We ran DFT (PBEsol) on In3CdBa (space group I-4m2) and found that its softest optical mode frequency at q = 0 (negative if unstable) is 31.46 cm^-1.

We ran DFT (r2SCAN) on AuIr2Si4 (space group R-3m) and found that its DOS at the Fermi level is 0.34 per eV per atom.

When LiBa3TaO6 (space group R-3c) is calculated with DFT (r2SCAN), the conduction-band effective mass is 0.94 mₑ.

When VCa2O4 (space group Pbam) (collinear AFM, moments changing sign from one (010) plane to the next) is calculated with LDA+U, the largest local spin magnetic moment μ_spin is 0.880 μB.

We ran r²SCAN with HSE06 band edges on a Ti interstitial (Ti_i) in SnTiO4 (space group I41md) (remark: further charges may be stable) and found that its (4+/3+) transition level above the valence band is 2.83 eV.

We ran DFT (r2SCAN) on FeSc5 (space group C2/m) and found that its second-order elastic constant C11 is 112 GPa, its second-order elastic constant C12 is 29.5 GPa, its second-order elastic constant C13 is 33.2 GPa, its second-order elastic constant C22 is 124 GPa, its second-order elastic constant C23 is 37.2 GPa and its second-order elastic constant C33 is 98.6 GPa.

When NiRhPd (space group I4mm) is calculated with DFT (r2SCAN), the magnetization is 0.67 T and the spin polarization of the density of states at the Fermi level is -61 %.

We ran r²SCAN + SOC on p-type carriers in Li4O3H3Br (space group P21/m) (remark: The holes are so heavy that they may hop rather than move in bands, which the calculation assumes) and found that its maximum S²σ/τ at 300 K is 5.6 ×10¹⁰ W/(m K² s), its maximum S²σ/τ at 600 K is 7.5 ×10¹⁰ W/(m K² s) and its maximum S²σ/τ at 900 K is 7.8 ×10¹⁰ W/(m K² s).

When BaLiP (space group P63/mmc) is calculated with r²SCAN+rVV10, the heat of formation is -1.12 eV/atom.

When BiInPd2Hf2 (space group I-42d) is calculated with HSE06 + SOC, the undoped electrical conductivity over relaxation time at 300 K is 0.00042 ×10¹⁸ per Ω m s, the undoped electrical conductivity over relaxation time at 600 K is 0.12 ×10¹⁸ per Ω m s and the undoped electrical conductivity over relaxation time at 900 K is 0.97 ×10¹⁸ per Ω m s.

We ran DFT (r2SCAN) on Bi2In3Au9Sb (space group R3) (remark: doubtful: the cell and its end members may not have kept one structure) and found that its enthalpy of mixing ΔH_mix from the P3m1 end members Au3InBi and Au3InSb is -1.297 meV/atom.

We ran r²SCAN+rVV10 on the silver subfluoride (01-11) [P-3m1]/indium antimonide (110) [F-43m] interface and found that its shortest nearest-neighbour distance across the interface is 2.12 Å and its dipole potential step across the interface is 0.56 eV.

We ran r²SCAN+rVV10 on BaPdSnSb (space group Cmcm) and found that its magnitude of the Sb quadrupole coupling constant is 413 MHz and its highest pure quadrupole resonance frequency of antimony is 114 MHz.

When InSc2BN4 (space group Pm) is calculated with SevenNet-l3i5 (machine-learned potential), the softest optical mode frequency at q = 0 (negative if unstable) is -538.5 cm^-1.

We ran DFT (r2SCAN) on Al3Pd5La2 (space group Ibam) and found that its real part of the dielectric function at 633 nm is -6.8 and its optical dielectric constant (imaginary part, 633 nm) is 16.

When CoMg15O16 (space group P4/mmm) is calculated with r²SCAN+U, the largest atomic magnetic moment is 2.57 μB, the magnetization is 0.00 T and the energy of the lowest non-ferromagnetic order relative to the ferromagnetic state is -68 meV per magnetic atom.

When LaCaAsS (space group R3m) is calculated with r²SCAN+rVV10, the effective mass of conduction electrons within the a–b plane is 0.36 mₑ and the electron effective mass along c is 0.34 mₑ.

We ran hybrid DFT (HSE06) on NiCuNaF6 (space group P-31c) and found that its calculated Eg is 2.62 eV.

We ran hybrid DFT (HSE06) on Sr2WO5 (space group C2/c) and found that its smallest first-neighbour distance of tungsten is 1.889 Å and its distance from W to its farthest first-shell neighbor is 1.950 Å.

When Sc8N5 (space group R-3m) is calculated with DFT (r2SCAN), the real part of the dielectric function at 633 nm is -0.24 and the optical dielectric constant (imaginary part, 633 nm) is 6.3.

When VIr on InP(001) is calculated with DFT (r2SCAN), the interfacial energy γ is 0.96 J/m².

When Co3Hf2Si5 (space group Cmc21) is calculated with DFT (r2SCAN), the heat of formation is -0.61 eV/atom.

When Pb7Se5Te2 (space group C2/m) is calculated with DFT (r2SCAN), the unit-cell parameter a is 7.691 Å, the b is 4.440 Å and the cell length c is 25.49 Å.

We ran DFT (r2SCAN) on ZnMg30CaO32 (space group P4/mmm) and found that its convex hull distance ΔE_hull is 19 meV/atom, its cohesive energy is 5.20 eV/atom and its calculated density is 3.69 g cm⁻³.